We ran DFT-PBEsol on CoNi2 [Cmcm] and found that its volume of the unit cell (Z = 4) is 124.8 Å³.

We ran DFT-r2SCAN on TaPd12Sn3 [P4/mmm] and found that its unit cell volume (Z = 1) is 253.0 Å³.

We ran DFT-HSE06 on La$_4$CoO$_8$ [Cmmm] and found that its cell volume V (26 atoms) is 355.4 Å³ and its volume per atom is 13.67 Å³.

When C15H15NO8 [P-1] is calculated with r²SCAN+rVV10, the unit cell volume (Z = 2) is 726.2 Å³.

We ran PET-OMat-S (machine-learned potential) on Sr$_2$AlNbO$_6$ [P4/mmm] and found that its unit cell volume (10 atoms) is 124.6 Å³ and its volume per atom is 12.46 Å³.

When MnI2 [P-3m1] is calculated with DFT-PBEsol, the unit-cell volume is 97.68 Å³ and the number of formula units Z is 1.

When Cu$_4$C$_4$N$_4$SeS$_3$ [R3m] is calculated with DFT-PBEsol, the cell volume V (hexagonal axes, 48 atoms) is 825.5 Å³.

We ran DFT-PBEsol on In2Ga3P4As [Cm] and found that its cell volume is 451.6 Å³ and its number of atoms in the cell is 20.

We ran r²SCAN-L on PrPt2 [Fd-3m] and found that its unit cell volume is 481.7 Å³, its number of atoms in the cell is 24 and its volume per atom is 20.07 Å³.

We ran DFT-r2SCAN on K2NiF4-type Ca$_2$SiO$_4$ [I4/mmm] and found that its volume of the conventional unit cell (Z = 2) is 148.0 Å³ and its volume per atom is 10.57 Å³.

We ran DFT-HSE06 on RbCdYBr$_5$Cl [P1] and found that its volume of the conventional unit cell (9 atoms) is 341.4 Å³.

We ran DFT-r2SCAN on RaMgAsH [P3m1] and found that its unit cell volume is 96.00 Å³ and its number of formula units Z is 1.

We ran r²SCAN+U on KFe$_5$Ti$_5$F$_{36}$ [P2/m] and found that its conventional cell volume is 710.6 Å³, its number of formula units Z is 1 and its volume per atom is 15.12 Å³.

When galena (PbS) [Fm-3m] is calculated with DFT-r2SCAN, the unit cell volume is 211.9 Å³ and the number of formula units Z is 4.

When KNa$_3$Ga$_4$O$_8$ [P$\bar{4}$] is calculated with DFT-HSE06, the volume of the unit cell is 217.9 Å³ and the number of formula units Z is 1.

We ran HISS on AgCuIn$_2$ [P$\bar{6}$m2] and found that its unit-cell volume (4 atoms) is 77.88 Å³.

When CrNi$_2$ [Fmmm] is calculated with rSCAN (remark: doubtful), the unit cell volume (Z = 4) is 133.5 Å³.

We ran r²SCAN+rVV10 on KMgBiI$_6$ [P312] and found that its unit-cell volume is 382.5 Å³ and its number of formula units Z is 1.

When TlReO$_4$ [I4$_1$/amd] is calculated with DFT-r2SCAN, the unit cell volume is 502.8 Å³ and the number of formula units Z is 4.

When W$_3$MoO$_{12}$ [P4mm] is calculated with PET-MAD-S 1.6 (machine-learned potential), the unit cell volume is 223.6 Å³ and the number of atoms in the cell is 16.

When Pd$_8$GaAl$_2$ [C2/m] is calculated with DFT-r2SCAN, the volume of the unit cell is 321.9 Å³ and the number of atoms in the cell is 22.

When AgTaO$_3$ [Pnma] is calculated with DFT-r2SCAN, the volume of the conventional unit cell is 242.2 Å³, the number of atoms in the cell is 20 and the volume per atom is 12.11 Å³.

We ran DFT-PBEsol on TiN [P-62m] and found that its unit-cell volume (6 atoms) is 61.51 Å³.

We ran vdW-DF-cx on Sn$_3$Zn$_2$O$_5$ [R$\bar{3}$m] and found that its unit cell volume (hexagonal axes, Z = 3) is 405.6 Å³.